Calculated properties

Task: estimate the HSE result for Rh3Pd2PtO6 (C2/m).
Answer: unit cell volume 284.1 Å³, number of formula units Z 2 and volume per atom 11.84 Å³

Task: estimate the GGA-PBEsol result for Nb6RhGa (Pm-3).
Answer: unit cell volume (8 atoms) 133.6 Å³ and volume per atom 16.70 Å³